First-principles data

Au3Si in Pmmn by DFT (r2SCAN) → N(E_F) 0.26 per eV per atom
Zn4Au4Pd3 in Immm by DFT (r2SCAN) → N(E_F) 0.27 per eV per atom
RhCo8S8 in Fm-3m by DFT (r2SCAN) → N(E_F) 0.27 per eV per atom
Cu2Pd2Zr2HfAs4 in Pm by DFT (r2SCAN) → N(E_F) 0.38 per eV per atom
La6PtSb2 in P-62m by r2SCAN+rVV10 → N(E_F) 0.71 per eV per atom
PdY2Se in Cmcm by DFT (r2SCAN) → N(E_F) 0.60 per eV per atom
Ni2Sc5Te in I4/mcm by DFT (r2SCAN) → N(E_F) 0.58 per eV per atom
Pd3YSr2Sb4 in P-4m2 by r2SCAN+rVV10 → N(E_F) 0.50 per eV per atom
Al2AuNiLa in P4/nmm by DFT (r2SCAN) → N(E_F) 0.69 per eV per atom
InZn4Pd3La2 in P-4m2 by DFT (r2SCAN) → N(E_F) 0.58 per eV per atom
Ti5GaSb2 in I4/mcm by DFT (r2SCAN) → N(E_F) 0.65 per eV per atom
VB (vanadium monoboride) in Pnma by DFT (r2SCAN) → N(E_F) 0.24 per eV per atom